Simulation summary

Compound  Symmetry  Method  Result
MnRuIr6  P-6m2  r2SCAN  E_hull 19 meV atom⁻¹; cohesive energy 6.66 eV atom⁻¹; density of states at the Fermi energy 0.84 per eV per atom; band value of the electronic specific heat coefficient 15.76 mJ/(mol K²); mass per unit volume 19.41 g/cm³; DFT+SOC formation energy -0.131 eV atom⁻¹
NbWB2  Amm2  PBEsol+DMFT  linear specific heat coefficient γ 3.920 mJ/(mol K²)
V2S3  R-3c  PBEsol+DMFT  linear specific heat coefficient γ 6.875 mJ/(mol K²)
Ba2Mg3In4Al  P-4m2  r2SCAN  E_hull 43 meV atom⁻¹; cohesive energy 2.62 eV atom⁻¹; density of states at the Fermi energy 0.39 per eV per atom; band value of the electronic specific heat coefficient 9.2 mJ/(mol K²); mass per unit volume 4.83 g/cm³
Ce2AuSi3  P-6m2  r2SCAN  E_hull 54 meV atom⁻¹; cohesive energy 5.01 eV atom⁻¹; density of states at the Fermi energy 1.01 per eV per atom; band value of the electronic specific heat coefficient 14.22 mJ/(mol K²); mass per unit volume 7.27 g/cm³; DFT+SOC formation energy -0.805 eV atom⁻¹
CdVO3Cl  Pnma  r2SCAN  Cv (T = 50 K) 30.6 J/(mol K); Cv (T = 100 K) 64.8 J/(mol K); Cv (T = 200 K) 100.8 J/(mol K); Cv (T = 298 K) 118.2 J/(mol K); Cv (T = 600 K) 138.6 J/(mol K); Cv (T = 1000 K) 145.2 J/(mol K)
CaCo2Ga3  Cmcm  r2SCAN  E_hull 25 meV atom⁻¹; cohesive energy 3.68 eV atom⁻¹; density of states at the Fermi energy 0.52 per eV per atom; band value of the electronic specific heat coefficient 7.32 mJ/(mol K²); mass per unit volume 6.20 g/cm³
BaGe7P12  R-3  r2SCAN  Cv (T = 50 K) 100 J/(mol K); Cv (T = 100 K) 228 J/(mol K); Cv (T = 200 K) 378 J/(mol K); Cv (T = 298 K) 436 J/(mol K); Cv (T = 600 K) 482 J/(mol K); Cv (T = 1000 K) 492 J/(mol K)